Computed values

With PBEsol, we obtain for rhombohedral BiYBa2O6 in R-3 a dimensionless Fröhlich parameter α (electrons) of 2.10, an electron Fröhlich polaron binding energy E_pol of 107.2 meV, a hole Fröhlich coupling constant α of 5.67, a high-frequency relative permittivity used in polaron modelling of 4.86, a zero-frequency permittivity ε(0) used in polaron modelling of 26.3 and a mean LO-phonon energy ELO of 50 meV. With r2SCAN, we obtain for B3 MgSe a dimensionless Fröhlich parameter α (electrons) of 0.72, an electron Fröhlich polaron binding energy E_pol of 30.6 meV, a hole Fröhlich coupling constant α of 1.87, an Eb of the large hole polaron of 81.4 meV, a mean LO-phonon energy ELO of 42 meV and a high-frequency relative permittivity used in polaron modelling of 4.24. With r2SCAN+rVV10, we obtain for tetragonal MgKP in P4/nmm a dimensionless Fröhlich parameter α (electrons) of 0.86, an electron Fröhlich polaron binding energy E_pol of 30.0 meV, a hole Fröhlich coupling constant α of 2.01, an Eb of the large hole polaron of 70.2 meV, a mean LO-phonon energy ELO of 35 meV and a zero-frequency permittivity ε(0) used in polaron modelling of 10.0. Calculations on rhombohedral BiNa2SbO6 in R3 with r2SCAN yield a dimensionless Fröhlich parameter α (electrons) of 1.73, an electron Fröhlich polaron binding energy E_pol of 105.2 meV, a mean LO-phonon energy ELO of 60 meV, a high-frequency relative permittivity used in polaron modelling of 3.58 and a zero-frequency permittivity ε(0) used in polaron modelling of 8.5. Calculations on orthorhombic SiN in Cmc21 with r2SCAN yield a dimensionless Fröhlich parameter α (electrons) of 0.77, an electron Fröhlich polaron binding energy E_pol of 83.2 meV, a hole Fröhlich coupling constant α of 0.79, an Eb of the large hole polaron of 86.8 meV, a high-frequency relative permittivity used in polaron modelling of 4.68 and a zero-frequency permittivity ε(0) used in polaron modelling of 7.6. Calculations on hexagonal SrLiP in P63/mmc with r2SCAN yield a dimensionless Fröhlich parameter α (electrons) of 1.41, an electron Fröhlich polaron binding energy E_pol of 47.8 meV, a hole Fröhlich coupling constant α of 1.25, an Eb of the large hole polaron of 42.3 meV, a mean LO-phonon energy ELO of 33 meV and a high-frequency relative permittivity used in polaron modelling of 6.96.